(101) orthorhombic BaCdSe$_2$ surface (space group Pnma, #62) by r2SCAN -> E$_{vac}$ − E$_{VBM}$ 4.77 eV
Bi2SSeI2, Te substituting for I (site 2 of 2) in a sheet, 1 in 12 by BLYP (remark: doubtful) -> E$_{vac}$ − E$_{VBM}$ 5.74 eV
monoclinic Zn$_2$VO$_3$(PO$_4$) (space group Cm, #8), (010)-oriented surface, outermost layer Zn, subsurface O, from the bulk band edges by r2SCAN -> E$_{vac}$ − E$_{VBM}$ 7.45 eV
(100) tetragonal hafnium dioxide surface, outermost layer a half-occupied layer of HfO$_2$, subsurface HfO$_2$, from the bulk band edges by HSE06 -> E$_{vac}$ − E$_{VBM}$ 7.30 eV
(11-20) rhombohedral CuBiS$_2$ surface (space group R-3m, #166), film thickness 6.3 Å by HSE06 -> E$_{vac}$ − E$_{VBM}$ 5.39 eV
orthorhombic Bi$_2$Se$_3$ (bismuth triselenide) (space group Pnma, #62), (100)-oriented surface by r2SCAN+rVV10 -> E$_{vac}$ − E$_{VBM}$ 5.54 eV
(110) double perovskite Ba$_2$CaMoO$_6$ surface, outermost layer 2 O, subsurface Ba$_2$CaMoO$_2$, from the bulk band edges by r2SCAN -> E$_{vac}$ − E$_{VBM}$ 5.63 eV
(10-1) monoclinic CuCo(PO$_4$)$_2$ surface (space group P2$_1$/m, #11), outermost layer 3 O, subsurface Co, from the bulk band edges by r2SCAN -> E$_{vac}$ − E$_{VBM}$ 8.16 eV
Ca3SiO (space group Pnma), (100) surface, ending in Ca over CaSiO, from the bulk band edges by r2SCAN (remark: The ionisation energy lies outside the usual range, so it may be wrong) -> E$_{vac}$ − E$_{VBM}$ 1.71 eV
monoclinic ordered Hf$_{0.6}$Zr$_{0.4}$S$_{0.8}$Se$_{1.2}$ (space group Cm, #8), 2D sheet, 1L nanosheet by rVV10 -> E$_{vac}$ − E$_{VBM}$ 5.89 eV
K2Co(HPO3)2·2H2O (space group C2/m), (100) surface, ending in H over K, from the bulk band edges by HSE06 -> E$_{vac}$ − E$_{VBM}$ 5.42 eV
(101) tetragonal La$_2$MoO$_5$ surface (space group I4/m, #87), outermost layer O, subsurface La, from the bulk band edges by HSE06 -> E$_{vac}$ − E$_{VBM}$ 4.41 eV
(100) monoclinic Li$_3$Nd$_2$(BO$_3$)$_3$ surface (space group P2$_1$/c, #14) by r2SCAN+rVV10 (remark: 4f levels left out) -> E$_{vac}$ − E$_{VBM}$ 5.13 eV
monoclinic SrSO$_3$ (strontium sulphite) (space group P2$_1$/m, #11), (010)-oriented surface, film thickness 7.9 Å by r2SCAN -> E$_{vac}$ − E$_{VBM}$ 5.92 eV
powellite (calcium molybdenum oxide), (001)-oriented surface by r2SCAN -> E$_{vac}$ − E$_{VBM}$ 7.74 eV
(11-20) rhombohedral ordered RbNaSnSbBr$_{0.5}$Cl$_{0.5}$ surface (space group R3m, #160) by r2SCAN -> E$_{vac}$ − E$_{VBM}$ 3.73 eV
(20-1) monoclinic Cu$_2$ZrSe$_3$ surface (space group C2/m, #12) by r2SCAN -> E$_{vac}$ − E$_{VBM}$ 5.18 eV
Ba4SbTe2Br (space group I4/mmm), (100) surface, 13.8 Å film by HSE06 -> E$_{vac}$ − E$_{VBM}$ 3.61 eV
Ag2HgI4 (space group I-42m), (101) surface, 17.0 Å film by HSE06 -> E$_{vac}$ − E$_{VBM}$ 6.59 eV
(001) monoclinic Er(OH)$_2$Cl surface (space group P2$_1$/m, #11), outermost layer Cl, subsurface H, from the bulk band edges by r2SCAN+rVV10 (remark: 4f levels left out) -> E$_{vac}$ − E$_{VBM}$ 7.70 eV
monoclinic HfPt$_2$Se$_3$Te$_3$ (space group Cm, #8), 2D sheet, 1L nanosheet by r2SCAN+D3(BJ) (remark: doubtful) -> E$_{vac}$ − E$_{VBM}$ 4.76 eV
(100) sillenite bismuth silicon oxide surface, outermost layer 2 O, subsurface 4 Bi, from the bulk band edges by HSE06 -> E$_{vac}$ − E$_{VBM}$ 6.02 eV
orthorhombic Gd$_2$CuO$_4$ (gadolinium copper oxide) (space group Cmce, #64), (100)-oriented surface, outermost layer a half-occupied layer of CuO$_2$, subsurface Gd, from the bulk band edges by r2SCAN -> E$_{vac}$ − E$_{VBM}$ 6.05 eV
(110) orthorhombic Y$_3$GaS$_6$ surface (space group Cmc2$_1$, #36), outermost layer S, subsurface Y, S and S, from the bulk band edges by r2SCAN -> E$_{vac}$ − E$_{VBM}$ 6.07 eV